Calculated properties

Q: What does r2SCAN+rVV10 give for VCrMn2Te6 in #146?
A: The mean Bader basin volume (Mn) is 12.7 Å³, the mean Bader basin volume (Cr) is 12.5 Å³, the mean Bader basin volume (V) is 12.4 Å³ and the mean Bader basin volume (Te) is 34.1 Å³.

Q: What does r2SCAN+rVV10 give for PuCe2Rb3Se6 in #12?
A: The mean Bader basin volume (Rb) is 28.9 Å³, the mean Bader basin volume (Ce) is 21.6 Å³, the mean Bader basin volume (Pu) is 22.1 Å³ and the mean Bader basin volume (Se) is 39.7 Å³.

Q: What does r2SCAN meta-GGA give for Co2TaMg in #225?
A: The mean Bader basin volume (Mg) is 4.9 Å³, the mean Bader basin volume (Ta) is 16.1 Å³ and the mean Bader basin volume (Co) is 17.0 Å³.

Q: What does r2SCAN+rVV10 give for Ga2InBa2Sb4 in #12?
A: The mean Bader basin volume (Ba) is 28.5 Å³, the mean Bader basin volume (In) is 24.8 Å³, the mean Bader basin volume (Ga) is 20.6 Å³ and the mean Bader basin volume (Sb) is 38.2 Å³.

Task: estimate the r2SCAN meta-GGA result for YRhAl3 in Pnma.
Answer: mean Bader basin volume (Y) 17.1 Å³, mean Bader basin volume (Rh) 35.2 Å³ and mean Bader basin volume (Al) 13.6 Å³

Q: What does r2SCAN meta-GGA give for Sn2Au9Ca3 in #71?
A: The mean Bader basin volume (Ca) is 14.0 Å³, the mean Bader basin volume (Au) is 24.7 Å³ and the mean Bader basin volume (Sn) is 20.4 Å³.

Q: What does r2SCAN meta-GGA give for SnPd6Mg5 in #65?
A: The mean Bader basin volume (Mg) is 5.6 Å³, the mean Bader basin volume (Pd) is 24.5 Å³ and the mean Bader basin volume (Sn) is 18.2 Å³.

Q: What does r2SCAN+rVV10 give for C10H11BrN3O3Re in P-1?
A: The mean Bader basin volume (Re) is 14.2 Å³, the mean Bader basin volume (C) is 9.7 Å³, the mean Bader basin volume (O) is 19.6 Å³, the mean Bader basin volume (N) is 12.2 Å³, the mean Bader basin volume (H) is 5.9 Å³ and the mean Bader basin volume (Br) is 38.7 Å³.

Task: estimate the r2SCAN meta-GGA result for Zr3RuIr2Ga3 in P-62m.
Answer: mean Bader basin volume (Zr) 13.2 Å³, mean Bader basin volume (Ru) 19.8 Å³, mean Bader basin volume (Ir) 23.4 Å³ and mean Bader basin volume (Ga) 15.2 Å³

Q: What does r2SCAN meta-GGA give for In6AgSr2 in #12?
A: The mean Bader basin volume (Sr) is 21.4 Å³, the mean Bader basin volume (Ag) is 25.3 Å³ and the mean Bader basin volume (In) is 29.9 Å³.

Task: estimate the r2SCAN+rVV10 result for Ba2CdAs2 in Cmc21.
Answer: mean Bader basin volume (Ba) 29.4 Å³, mean Bader basin volume (Cd) 23.8 Å³ and mean Bader basin volume (As) 39.3 Å³

Q: What does r2SCAN meta-GGA give for CuPt14Mn in #123?
A: The mean Bader basin volume (Mn) is 9.3 Å³, the mean Bader basin volume (Pt) is 15.8 Å³ and the mean Bader basin volume (Cu) is 9.9 Å³.

Task: estimate the r2SCAN meta-GGA result for Sn4Ni8CaSr in #97.
Answer: mean Bader basin volume (Sr) 18.1 Å³, mean Bader basin volume (Ca) 14.2 Å³, mean Bader basin volume (Ni) 14.4 Å³ and mean Bader basin volume (Sn) 21.2 Å³

Q: What does r2SCAN+U give for SnNpTlCl6 in #163?
A: The mean Bader basin volume (Tl) is 34.5 Å³, the mean Bader basin volume (Np) is 21.6 Å³, the mean Bader basin volume (Sn) is 22.6 Å³ and the mean Bader basin volume (Cl) is 36.4 Å³.

Q: What does r2SCAN meta-GGA give for LiSr2BeB3O8 in #14?
A: The mean Bader basin volume (Li) is 3.1 Å³, the mean Bader basin volume (Sr) is 17.0 Å³, the mean Bader basin volume (Be) is 1.4 Å³, the mean Bader basin volume (B) is 1.6 Å³ and the mean Bader basin volume (O) is 16.1 Å³.

Q: What does r2SCAN+rVV10 give for C13H13FO4 in #4?
A: The mean Bader basin volume (C) is 8.7 Å³, the mean Bader basin volume (H) is 6.2 Å³, the mean Bader basin volume (O) is 13.5 Å³ and the mean Bader basin volume (F) is 15.8 Å³.

Q: What does r2SCAN+rVV10 give for TlRbCs2Br6 in #14?
A: The mean Bader basin volume (Cs) is 40.5 Å³, the mean Bader basin volume (Rb) is 27.7 Å³, the mean Bader basin volume (Tl) is 19.3 Å³ and the mean Bader basin volume (Br) is 42.9 Å³.

Q: What does r2SCAN meta-GGA give for Ga2FeTa3Zr3 in #189?
A: The mean Bader basin volume (Zr) is 15.2 Å³, the mean Bader basin volume (Ta) is 19.5 Å³, the mean Bader basin volume (Fe) is 16.8 Å³ and the mean Bader basin volume (Ga) is 21.2 Å³.

Task: estimate the r2SCAN meta-GGA result for BaPtPb3 in I4mm.
Answer: mean Bader basin volume (Ba) 29.5 Å³, mean Bader basin volume (Pt) 28.8 Å³ and mean Bader basin volume (Pb) 30.6 Å³

Q: What does r2SCAN meta-GGA give for ZnAu2Pd3 in #65?
A: The mean Bader basin volume (Pd) is 15.6 Å³, the mean Bader basin volume (Au) is 17.7 Å³ and the mean Bader basin volume (Zn) is 11.0 Å³.

Q: What does r2SCAN meta-GGA give for MnHC2O3 in P21/c?
A: The mean Bader basin volume (Mn) is 10.4 Å³, the mean Bader basin volume (H) is 2.0 Å³, the mean Bader basin volume (C) is 7.0 Å³ and the mean Bader basin volume (O) is 15.5 Å³.

Task: estimate the r2SCAN meta-GGA result for CoZnSb in Pnma.
Answer: mean Bader basin volume (Co) 12.6 Å³, mean Bader basin volume (Zn) 13.5 Å³ and mean Bader basin volume (Sb) 23.7 Å³

Task: estimate the r2SCAN meta-GGA result for Al20V2U in #227.
Answer: mean Bader basin volume (U) 22.4 Å³, mean Bader basin volume (V) 15.2 Å³ and mean Bader basin volume (Al) 15.9 Å³

Task: estimate the r2SCAN meta-GGA result for La6Fe2Au in Immm.
Answer: mean Bader basin volume (La) 29.3 Å³, mean Bader basin volume (Fe) 24.0 Å³ and mean Bader basin volume (Au) 39.3 Å³

Q: What does r2SCAN+U give for Mn2K2Si3O9 in #7?
A: The mean Bader basin volume (K) is 20.3 Å³, the mean Bader basin volume (Mn) is 11.5 Å³, the mean Bader basin volume (Si) is 2.8 Å³ and the mean Bader basin volume (O) is 16.9 Å³.

Q: What does r2SCAN meta-GGA give for ZrY2CaAs4 in #10?
A: The mean Bader basin volume (Ca) is 13.1 Å³, the mean Bader basin volume (Y) is 15.6 Å³, the mean Bader basin volume (Zr) is 15.1 Å³ and the mean Bader basin volume (As) is 32.6 Å³.

Task: estimate the r2SCAN meta-GGA result for Ga6ZnAg3 in #164.
Answer: mean Bader basin volume (Ag) 18.1 Å³, mean Bader basin volume (Zn) 15.0 Å³ and mean Bader basin volume (Ga) 16.7 Å³

Q: What does r2SCAN meta-GGA give for AuCu2Pt9 in #123?
A: The mean Bader basin volume (Pt) is 15.9 Å³, the mean Bader basin volume (Cu) is 9.9 Å³ and the mean Bader basin volume (Au) is 15.4 Å³.

Q: What does r2SCAN meta-GGA give for ZnCo6Fe5 in #71?
A: The mean Bader basin volume (Fe) is 10.8 Å³, the mean Bader basin volume (Co) is 11.9 Å³ and the mean Bader basin volume (Zn) is 11.2 Å³.

Q: What does r2SCAN+rVV10 give for ZrTeSeS in P21/m?
A: The mean Bader basin volume (Zr) is 13.2 Å³, the mean Bader basin volume (Te) is 33.7 Å³, the mean Bader basin volume (Se) is 27.4 Å³ and the mean Bader basin volume (S) is 23.8 Å³.

Q: What does r2SCAN meta-GGA give for Pt3IrLa2Si4 in #115?
A: The mean Bader basin volume (La) is 19.7 Å³, the mean Bader basin volume (Ir) is 22.0 Å³, the mean Bader basin volume (Pt) is 23.2 Å³ and the mean Bader basin volume (Si) is 12.2 Å³.

Task: estimate the r2SCAN+rVV10 result for Pb2Rb2S3 in #15.
Answer: mean Bader basin volume (Rb) 28.6 Å³, mean Bader basin volume (Pb) 30.9 Å³ and mean Bader basin volume (S) 34.4 Å³